Simulation summary

amorphous Sc2O3, interstitial C, mean over sites by r2SCAN (remark: the same calculation in HSE06 failed its lab check; a learned potential made the glass) -> trap level E_t − E_v (2-/3-) 3.60 eV, trap level E_t − E_v (3-/4-) 2.94 eV, trap level E_t − E_v (4+/2+) 2.10 eV, trap level E_t − E_v (2+/0) 2.72 eV, trap level E_t − E_v (+/-) 2.63 eV, trap level E_t − E_v (0/2-) 2.80 eV
Ba₂NbO₄ (P4/mmm, no. 123) by r2SCAN -> average volume per atom 16.1 A^3/atom